Simulation summary

Calculations on Hf4Fe4Ge7 in I4/mmm with DFT-PBEsol yield a magnetisation μ_0M calculated with the PBEsol functional of 0.00 T.
With r2SCAN with HSE06 band edges, we obtain for V_Hg in HgPbP14 in Pnma (remark: further charges may be stable) an emission FWHM at 300 K for electron capture in charge state 0 of 0.40 eV.
Calculations on Sn_Ba in K2NiF4-type Ba2SnO4 (at the defect's most favorable μ limit) with r2SCAN with HSE06 band edges yield a formation energy with the Fermi level at midgap of 1.82 eV.
With DFT (r2SCAN), we obtain for GaAl7O12 in R-3 a highest principal lattice thermal conductivity (LTC) at 300 K from an r2SCAN phonon BTE calculation of 20.52 W/(m·K) and a r2SCAN isotope effect P = (κ_pure − κ_nat)/κ_nat on the lattice thermal conductivity at 300 K of 0.4 %.
With DFT (r2SCAN), we obtain for Zr3Pd2Zn9 in Immm a principal EFG component V_zz at the Pd site of -3.34 ×10²¹ V/m², an EFG asymmetry parameter η at the Pd site of 0.18, a Pd quadrupolar coupling magnitude of 53.3 MHz and a highest pure quadrupole resonance frequency of palladium of 15.9 MHz.
Calculations on holes in CaAg2MgF6 in P21/c with r2SCAN+SOC (remark: The holes are so heavy that they may hop rather than move in bands, which the calculation assumes) yield a Seebeck coefficient α for a doping density of 1e+18/cm³ at 300 K of 823 μV K⁻¹, a Seebeck coefficient α for a doping density of 1e+19/cm³ at 300 K of 624 μV K⁻¹, a Seebeck coefficient α for a doping density of 1e+20/cm³ at 300 K of 426 μV K⁻¹ and a Seebeck coefficient α for a doping density of 1e+21/cm³ at 300 K of 225 μV K⁻¹.
With DFT (r2SCAN), we obtain for KNiNpS3 in Cmcm an energy above hull (E_hull) of 0.0 meV/atom, an atomisation energy per atom of 4.62 eV per atom, a calculated density of 5.04 g/cm³ and a spin-orbit-corrected formation energy per atom of -1.484 eV per atom.
Calculations on a β-Ga1.5Al0.5O3/β-Ga1.25Al0.75O3 heterostructure, strained to β-Ga2O3 (−201) with a dielectric-dependent hybrid+SOC (remark: this method failed a lab check: barrier for holes) yield a VBO (β-Ga1.5Al0.5O3 relative to β-Ga1.25Al0.75O3) of 0.087 eV.
Calculations on F on N's site in amorphous Hf2Si2O5N2 (mean over sites) with hybrid DFT (HSE06) (remark: this method failed its lab check in oxides; a learned potential made the glass) yield a (2+/+) CTL above the VBM of 3.00 eV, a (2+/+) CTL below the CBM of 1.39 eV, a (+/0) CTL above the VBM of 2.44 eV, a (+/0) CTL below the CBM of 1.94 eV, a (0/-) CTL above the VBM of 4.00 eV and a (0/-) CTL below the CBM of 0.38 eV.
With DFT (r2SCAN), we obtain for the (111) facet of D03 Ta3W (top layer half a layer of Ta, then Ta and W) a Ta surface-atom displacement along the outward normal, referenced to the slab center of -0.34 Å.
With DFT (r2SCAN), we obtain for Ca3Au8In in R3m a volume of 20.9 Å^3/atom.
With PET-OMAD-S+D3(BJ) (machine-learned potential), we obtain for γ-InSe in R3m (strained +4.5% in shear between [1-100] and [0001]) a strain energy of 2.849 meV/atom and a shear stress of 0.777 GPa.
With hybrid DFT (HSE06), we obtain for Lu2Al2GaN5 in R-3m a computed direct gap E_g,dir of 3.185 eV.
With DFT (r2SCAN), we obtain for a random solid solution of Y0.75Ga1.25Se3 in Cc (remark: The cell didn't keep the structure that is given, since its atoms moved up to 2.6 Å from their sites, so its values are those of a distorted form) a volume of 27.3 Å^3/atom.
Calculations on W3Fe3N in Fd-3m with DFT (r2SCAN) yield an enthalpy of formation of -0.05 eV per atom.
With MS-PBEl, we obtain for the (10-10) surface of Sc3Ru2Ir in P-3m1 (11.7 Å film) (remark: doubtful: it includes the strain energy of another functional's geometry) a surface energy σ of 2.26 J m⁻².